Computed values

Task: estimate the r²SCAN with spin–orbit coupling result for hexagonal potassium hexafluorogermanate in P63mc.
Answer: VB spin splitting 0.00 meV and conduction-band spin splitting 0.00 meV

Q: What does r²SCAN give for Zn2AlO2N in Cmc21?
A: The average Zn vibrational frequency ωav is 183 1/cm, the average Al vibrational frequency ωav is 449 1/cm, the average O vibrational frequency ωav is 459 1/cm and the average N vibrational frequency ωav is 613 1/cm.

Task: estimate the r²SCAN result for the V(2p) photoemission peak of gadolinium vanadate in I41/amd (reference: vanadium, in space group 229).
Answer: VBM-referenced binding energy (BE) 514.14 eV, core-level binding energy shift 2.04 eV, initial-state core-level shift -0.03 eV and final-state relaxation component of ΔBE 2.08 eV

Task: estimate the r²SCAN result for K2Pd3S4 (potassium palladium sulfide) in Fddd.
Answer: modulus of rigidity (G) 10 GPa and Young's modulus of elasticity 28 GPa

Q: What does r²SCAN give for NaOsO3 (sodium osmium oxide) in Pnma?
A: The SOC-corrected cohesive energy is 4.92 eV/atom.

Task: estimate the r²SCAN result for P substituting for C (site 1 of 3) in HfZrCN in P3m1 (16.7% P).
Answer: unit cell dimension a 3.288 Å, c-axis lattice parameter 16.32 Å, mean distance between the dopant and its 6 nearest neighbours 2.604 Å and volume change per atom 3.204 %

Q: What does r²SCAN give for a (100)-oriented cesium uranate surface in I4/mmm (10.9 Å film)?
A: The calculated lowest direct bandgap is 1.200 eV.

Q: What does r²SCAN give for TiBiSb (titanium bismuth antimonide) in Fmmm?
A: The cell volume per atom is 23 A^3/atom.

Q: What does r²SCAN give for Hf5Sn3Ge (hafnium tin germanide) in P63/mcm?
A: The plasma energy is 3.05 eV, the rms Fermi velocity ⟨v_F²⟩^(1/2) is 4.27 ×10⁵ m/s, the product of resistivity and mean free path is 23.9 ×10⁻¹⁶ Ω m², the smallest principal plasma frequency is 2.49 eV, the Drude plasma energy (maximum over directions) is 3.94 eV and the ρλ product along the best axis is 15.8 ×10⁻¹⁶ Ω m².

Q: What does r²SCAN give for Cu3SbF12 in Im-3m?
A: The Cu 3d partial density of states at the Fermi level per eV per Cu atom is 1.47, the Sb 5s partial density of states at the Fermi level per eV per Sb atom is 0.004, the Sb 5p partial density of states at the Fermi level per eV per Sb atom is 0.034 and the F 2p partial density of states at the Fermi level per eV per F atom is 0.10.

Task: estimate the r²SCAN+U result for Ca2CrVO6 in P21/c.
Answer: modulus of rigidity (G) 107 GPa, Young's modulus of elasticity 271 GPa, ν 0.26, D_calc 4.36 g/cc, inverse volume compressibility 191 GPa and universal anisotropy index A^U 0.07

Q: What does r²SCAN give for Sc5Ga2Sn intermetallic in I4/mcm?
A: The plasma energy is 1.76 eV, the rms Fermi velocity ⟨v_F²⟩^(1/2) is 2.04 ×10⁵ m/s, the product of resistivity and mean free path is 35.3 ×10⁻¹⁶ Ω m², the smallest principal plasma frequency is 1.75 eV, the Drude plasma energy (maximum over directions) is 1.76 eV and the ρλ product along the best axis is 35.2 ×10⁻¹⁶ Ω m².

Task: estimate the r²SCAN result for La2AuCu intermetallic in P4/mmm.
Answer: min. optical phonon freq. at Γ (imag. as negative) 60.04 1/cm

Task: estimate the r²SCAN with spin–orbit coupling result for NiRh3 intermetallic in I4/mmm.
Answer: orbital contribution to the Ni magnetic moment with spins oriented along the c axis 0.060 μB and orbital moment of Ni for a-axis magnetisation 0.056 μB

Task: estimate the r²SCAN+rVV10 result for La4NiIn3 intermetallic in Pmm2.
Answer: cell volume per atom 30 A^3/atom

Task: estimate the r²SCAN result for orthorhombic bismuth trifluoride.
Answer: elastic stiffness constant C44 36.8 GPa, elastic stiffness constant C55 65.9 GPa and elastic stiffness constant C66 36.7 GPa